[HSE06 hybrid DFT] NiAgAl₂ (R3m, no. 160): lowest zone-center optical phonon frequency (negative if imaginary) = 71.69 cm⁻¹
[r2SCAN meta-GGA] Be₂SnSiAs₄ (I-4, no. 82) (remark: without LO-TO splitting): maximum zone-center phonon frequency (no LO-TO splitting) = 546 cm⁻¹
[r2SCAN+rVV10] Hf₂Pt₃ (I4/mmm, no. 139): volume per atom = 17 A^3/atom
[r2SCAN+rVV10] Ta3SeI3Br4 (P3m1): calculated direct gap Eg^dir = 0.95 eV, calculated Eg^SOC = 0.92 eV